formula  space group  case  functional  result
Ba2Ag2ZnO2Se2  I4/mmm  -  r2SCAN shifted to the HSE06 gap  theoretical absorption edge offset above E_g 0.06 eV; direct absorption onset at α = 10 μm⁻¹ 3.40 eV; direct optical absorption coefficient α at λ = 589 nm 2.4 per μm; maximum theoretical PV efficiency for a 0.5-micrometer-thick absorber (direct absorption only) 28.2 %
Ba7Ca  Fm-3m  -  DFT-r2SCAN  ρ 3.26 g/cm^3
ordered Rb1.5K0.5LiFeF6  No. 129  (203) facet  DFT-r2SCAN  surface energy 0.45 J/m²
LuSc3Sb4  Pm-3m  (100) surface  DFT-r2SCAN  surface energy 0.59 J/m²